RbInTe<sub>2</sub> [I4/mcm] was studied in r2SCAN meta-GGA, where its total magnetic moment per atom equals 0.0 μB per atom. Within r²SCAN+rVV10, C<sub>4</sub>H<sub>10</sub>I<sub>3</sub>NZr [P-1] is found to have an energy above hull (E<sub>hull</sub>) of 94 meV per atom, an E<sub>coh</sub> of 4.04 eV per atom, a ρ<sub>calc</sub> of 3.26 g/cm^3 and a formation energy E<sub>f</sub> calculated with spin–orbit coupling (SOC) of -0.388 eV per atom. Within an optimally tuned hybrid with spin-orbit coupling, Cs2CaF4 [I4/mmm] is found to have a calculated energy band gap of 10.9 eV. Within r2SCAN meta-GGA, VMn3P4 [Pm] is found to have a total magnetic moment per atom of 0.0 μB per atom.